## Sc12Cu6Sn (space group Im-3)
DFT (r2SCAN) results
states at Fermi level with spin-orbit coupling: 0.88 per eV per atom

## intermetallic Ca2Au3Ga4Al (space group P-4m2, tetragonal)
DFT (r2SCAN) results
states at Fermi level with spin-orbit coupling: 0.39 per eV per atom